DFT results

Q: What does r²SCAN give for nickel zirconium nitride (NiZr<sub>6</sub>N<sub>4</sub>) (Cmcm, #63)?
A: The minimum Zr–N interatomic distance is 2.23 angstrom and the minimum Ni–Zr interatomic distance is 2.58 angstrom.

Q: What does r²SCAN give for the Ta-V-W compound Ta<sub>3</sub>VW<sub>6</sub> (P2<sub>1</sub>/m, #11)?
A: The minimum V–W interatomic distance is 2.69 angstrom, the shortest W–W distance is 2.71 angstrom and the minimum Ta–W interatomic distance is 2.73 angstrom.

Q: What does r2SCAN+rVV10 give for C<sub>10</sub>H<sub>10</sub>N<sub>2</sub>O<sub>3</sub> (P-1, #2)?
A: The minimum H–O interatomic distance is 0.98 angstrom, the minimum H–N interatomic distance is 1.02 angstrom, the minimum C–H interatomic distance is 1.08 angstrom, the minimum C–O interatomic distance is 1.25 angstrom, the minimum C–N interatomic distance is 1.33 angstrom and the shortest C–C distance is 1.37 angstrom.

Q: What does r²SCAN give for VNi4Pt4 (I4/mmm)?
A: The shortest Ni–Ni distance is 2.50 angstrom and the minimum V–Pt interatomic distance is 2.50 angstrom.

Task: estimate the r2SCAN+rVV10 result for gallium selenide (GaSe<sub>2</sub>) (P-1, #2).
Answer: minimum Ga–Se interatomic distance 2.33 angstrom

Q: What does r2SCAN+rVV10 give for Rb<sub>2</sub>TcBrCl<sub>5</sub> (I4mm, #107)?
A: The minimum Tc–Cl interatomic distance is 2.36 angstrom, the minimum Tc–Br interatomic distance is 2.51 angstrom and the minimum Rb–Cl interatomic distance is 3.52 angstrom.

Task: estimate the r²SCAN result for calcium lanthanum indium nitride (Ca<sub>2</sub>La<sub>2</sub>In<sub>2</sub>N) (I4<sub>1</sub>/amd, #141).
Answer: minimum Ca–N interatomic distance 2.42 angstrom, minimum La–N interatomic distance 2.56 angstrom and shortest In–In distance 3.33 angstrom

Task: estimate the r2SCAN+rVV10 result for cesium aluminum hydride (CsAlH) (R-3m, #166).
Answer: minimum Al–H interatomic distance 1.71 angstrom and minimum Cs–H interatomic distance 2.89 angstrom

Task: estimate the r²SCAN result for PuOF<sub>2</sub> (C2/c, #15).
Answer: minimum Pu–O interatomic distance 2.22 angstrom and minimum Pu–F interatomic distance 2.24 angstrom

Q: What does r2SCAN+rVV10 give for Ba3O (Cmme)?
A: The minimum Ba–O interatomic distance is 2.48 angstrom and the shortest Ba–Ba distance is 3.82 angstrom.

Task: estimate the r²SCAN result for the Ni-Rh compound Ni<sub>5</sub>Rh<sub>3</sub> (I-4m2, #119).
Answer: shortest Ni–Ni distance 2.51 angstrom and minimum Ni–Rh interatomic distance 2.53 angstrom

Task: estimate the r²SCAN result for yttrium vanadium nitride (YVN<sub>2</sub>) (P6<sub>3</sub>/mmc, #194).
Answer: minimum V–N interatomic distance 2.16 angstrom and minimum Y–N interatomic distance 2.33 angstrom

Task: estimate the r²SCAN result for hafnium titanium gold nitride (Hf<sub>2</sub>TiAuN) (P4/mmm, #123).
Answer: minimum Ti–N interatomic distance 2.05 angstrom, minimum Hf–N interatomic distance 2.21 angstrom and minimum Hf–Au interatomic distance 3.01 angstrom

Q: What does r2SCAN+U give for MnW3(PO4)6 (R3)?
A: The minimum P–O interatomic distance is 1.47 angstrom, the minimum W–O interatomic distance is 1.89 angstrom and the minimum Mn–O interatomic distance is 2.11 angstrom.

Task: estimate the r²SCAN result for the Nb-V-Mo compound Nb<sub>5</sub>VMo<sub>4</sub> (P4/mmm, #123).
Answer: minimum Nb–Mo interatomic distance 2.76 angstrom and minimum Nb–V interatomic distance 2.78 angstrom

Task: estimate the r²SCAN result for palladium gold selenide (Pd<sub>4</sub>AuSe<sub>8</sub>) (F-43m, #216).
Answer: minimum Pd–Se interatomic distance 2.51 angstrom and minimum Au–Se interatomic distance 2.54 angstrom

Q: What does r²SCAN give for the Sc-Pt-In compound Sc<sub>2</sub>Pt<sub>3</sub>In<sub>5</sub> (Cmc2<sub>1</sub>, #36)?
A: The minimum Pt–In interatomic distance is 2.64 angstrom and the minimum Sc–Pt interatomic distance is 2.81 angstrom.

Q: What does r2SCAN+U+rVV10 give for jokokuite (MnSO<sub>4</sub>·5H<sub>2</sub>O)?
A: The minimum H–O interatomic distance is 0.97 angstrom, the minimum S–O interatomic distance is 1.47 angstrom and the minimum Mn–O interatomic distance is 2.13 angstrom.

Task: estimate the r²SCAN result for La6Co2In (C2/m).
Answer: minimum La–Co interatomic distance 2.32 angstrom and minimum La–In interatomic distance 3.46 angstrom

Task: estimate the r²SCAN result for calcium osmium oxide (CaOsO<sub>4</sub>) (Cmcm, #63).
Answer: minimum Os–O interatomic distance 1.88 angstrom and minimum Ca–O interatomic distance 2.36 angstrom

Task: estimate the r²SCAN result for the Ti-Cu-Ga compound TiCuGa (P-6m2, #187).
Answer: minimum Cu–Ga interatomic distance 2.39 angstrom and minimum Ti–Ga interatomic distance 2.80 angstrom

Q: What does r²SCAN give for cesium scandium fluoride (Cs<sub>3</sub>ScF<sub>6</sub>) (P2<sub>1</sub>/c, #14)?
A: The minimum Sc–F interatomic distance is 2.02 angstrom and the minimum Cs–F interatomic distance is 2.86 angstrom.

Q: What does r²SCAN give for rubidium potassium cadmium fluoride (RbKCdF<sub>4</sub>) (I4mm, #107)?
A: The minimum Cd–F interatomic distance is 2.20 angstrom, the minimum K–F interatomic distance is 2.62 angstrom and the minimum Rb–F interatomic distance is 2.64 angstrom.

Task: estimate the r²SCAN result for Ba3RhCu (P21/m).
Answer: minimum Rh–Cu interatomic distance 2.51 angstrom, minimum Ba–Rh interatomic distance 3.02 angstrom and minimum Ba–Cu interatomic distance 3.21 angstrom